Simulation summary

[PBEsol+DMFT] WNi2Al3 (P4/mmm): Sommerfeld coefficient = 4.644 mJ/(mol K²)
[PBEsol+DMFT] Hf2 N2 Nb1 V1 (Pm, #6): Sommerfeld coefficient = 6.006 mJ/(mol K²)
[PBEsol+DMFT] V4N2AsSb (P-6m2), on the lattice of Ti4N2AsSb: Sommerfeld coefficient = 34.984 mJ/(mol K²)
[PBEsol+DMFT] NbPt3 (P21/m), -1.2% biaxial strain in the (010) plane: Sommerfeld coefficient = 4.216 mJ/(mol K²)
[PBEsol+DMFT] Ni2 Pd5(100) slab (I4/mmm, #139), film thickness 4.0 Å (remark: doubtful: the result may have an error that comes from the set-up or the analysis): Sommerfeld coefficient = 59.255 mJ/(mol K²)
[PBEsol+DMFT] Al5 Ni1 (C2/m, #12): Sommerfeld coefficient = 5.952 mJ/(mol K²)
[PBEsol+DMFT] Au1 Pd1 S4 V2 (P312, #149): Sommerfeld coefficient = 14.680 mJ/(mol K²)
[PBEsol+DMFT] Al1 Co2 Mg1 (I4/mmm, #139): Sommerfeld coefficient = 6.340 mJ/(mol K²)
[PBEsol+DMFT] CoNi2Cd (P4/mmm): Sommerfeld coefficient = 84.04 mJ/(mol K²)
[PBEsol+DMFT] Co7 Pd2 Y3 (R-3m, #166): Sommerfeld coefficient = 124.3 mJ/(mol K²)
[PBEsol+DMFT] Ga1 N1 Ti2 (R-3m, #166), under 5 GPa pressure: Sommerfeld coefficient = 4.696 mJ/(mol K²)
[PBEsol+DMFT] FeAlSn (I4mm), +2.25% biaxial strain in the (001) plane: Sommerfeld coefficient = 37.65 mJ/(mol K²)